Within DFT (PBEsol), Cu2In2Te3S (C2) is found to have a unit cell volume of 434.4 Å³, a number of formula units Z of 2 and a volume per atom of 27.15 Å³.
Within r2SCAN meta-GGA, Al17 Fe7 Ti6 (Fm-3m, #225) is found to have a unit-cell volume of 1697 Å³ and a number of atoms in the cell of 120.
ordered AlP0.5As0.5 (R3m, #160) was studied in r2SCAN meta-GGA, where its volume of the conventional unit cell (hexagonal axes, 12 atoms) equals 259.7 Å³.
Ag4 Sn3 Te8 (R-3m, #166) was studied in r2SCAN+rVV10, where its unit-cell volume (hexagonal axes) equals 1341 Å³ and its number of atoms in the cell equals 45.
Within rSCAN, GaAl2P3 (I-4m2) is found to have a cell volume (Z = 2) of 246.0 Å³.
As5 La1 P1 Y5 (Cm, #8) was studied in PET-MAD-S 1.6 (machine-learned potential), where its unit-cell volume (Z = 2) equals 603.2 Å³ and its volume per atom equals 25.13 Å³.
Na1 P1 Pb1 (R3m, #160) was studied in r2SCAN meta-GGA, where its cell volume V (hexagonal axes, 9 atoms) equals 247.5 Å³.
Ca2HfZrN4 (P2/m) was studied in r2SCAN meta-GGA, where its unit cell volume equals 105.0 Å³ and its number of atoms in the cell equals 8.
Within PET-OMAD-S (machine-learned potential), In3Ga3NAs5 (Pmm2) is found to have a unit cell volume (12 atoms) of 276.2 Å³ and a volume per atom of 23.02 Å³.
Ni3 Pd1 (R-3m, #166) was studied in EAM (force field), where its unit-cell volume (hexagonal axes, Z = 3) equals 145.2 Å³.
Within PET-OMat-S (machine-learned potential), HfFe5Sn2Ge2 (Cm) is found to have a volume of the unit cell of 322.2 Å³ and a number of atoms in the cell of 20.
Within DFT (PBEsol), AlAg3Cu4 (Pmm2) is found to have a unit-cell volume of 110.3 Å³ and a number of atoms in the cell of 8.
HfIr3B4 (P63/m) was studied in r2SCAN meta-GGA, where its volume of the conventional unit cell equals 174.6 Å³ and its number of formula units Z equals 2.
Within r2SCAN meta-GGA, AgTiNbO5 (P21/c) is found to have a cell volume of 436.5 Å³, a number of atoms in the cell of 32 and a volume per atom of 13.64 Å³.
Within r2SCAN meta-GGA, Sc2NiAuC (P4/mmm) is found to have a unit cell volume (Z = 1) of 76.55 Å³.
Al3 Ga1 P3 Sb1 (R3m, #160) was studied in HSE06 hybrid DFT, where its unit-cell volume (hexagonal axes) equals 539.2 Å³ and its number of formula units Z equals 3.
Ag1 Ga1 Mg1 Rh1 (F-43m, #216) was studied in PET-OMAD-S (machine-learned potential), where its cell volume V (Z = 4) equals 239.0 Å³ and its volume per atom equals 14.94 Å³.
AgAuIn2O4 (P-6m2) was studied in MACE-MPA-0 (machine-learned potential), where its unit-cell volume equals 124.6 Å³, its number of atoms in the cell equals 8 and its volume per atom equals 15.57 Å³.
Within MACE-MPA-0+D3(BJ) (machine-learned potential), Ba2 O6 Se1 Zn1 (Fm-3m, #225) is found to have a unit cell volume of 520.8 Å³, a number of formula units Z of 4 and a volume per atom of 13.02 Å³.
C8H8N6O12 (P-1, #2) was studied in r2SCAN+rVV10, where its unit cell volume (68 atoms) equals 720.8 Å³ and its volume per atom equals 10.60 Å³.
Ru2PtAl3 (P2/m) was studied in r2SCAN-L, where its cell volume equals 81.69 Å³ and its number of formula units Z equals 1.
Within DFT (PBE), B6 Ba2 Mg1 O12 (R-3, #148) is found to have a unit-cell volume (hexagonal axes) of 755.9 Å³ and a number of formula units Z of 3.
Cl7 S1 V3 (Cm, #8) was studied in r2SCAN+U+rVV10, where its unit cell volume equals 482.0 Å³, its number of formula units Z equals 2 and its volume per atom equals 21.91 Å³.
rock-salt lutetium monoselenide was studied in DFT (PBE), where its unit cell volume equals 179.2 Å³ and its number of atoms in the cell equals 8.
C2 N6 Ta2 Ti5 (P1, #1) was studied in r2SCAN meta-GGA, where its cell volume V (15 atoms) equals 156.0 Å³.
Within DFT (PBEsol), Cd2Zn3Te5 (I-4m2) is found to have a unit-cell volume of 606.3 Å³ and a number of formula units Z of 2.
chalcopyrite cadmium germanium diphosphide (I-42d, #122) was studied in optB88-vdW, where its unit cell volume equals 375.9 Å³, its number of atoms in the cell equals 16 and its volume per atom equals 23.50 Å³.
Within DFT (PBE), gamma-trigermanium tetranitride is found to have a conventional cell volume (Z = 8) of 574.2 Å³.
As3 Ga2 In1 Te1 Zn1 (Pmn21, #31) was studied in r2SCAN+rVV10, where its unit cell volume (16 atoms) equals 402.7 Å³.
Within r2SCAN+U, Cs2KCoF6 (P-1) is found to have a unit cell volume (20 atoms) of 374.6 Å³.
Within PET-OMAD-S (machine-learned potential), Pt4B (R-3m) is found to have a unit-cell volume (hexagonal axes) of 415.5 Å³ and a number of atoms in the cell of 30.
C3 In3 Nb4 Ta2 (C2/c, #15) was studied in r2SCAN meta-GGA, where its unit cell volume (48 atoms) equals 754.6 Å³ and its volume per atom equals 15.72 Å³.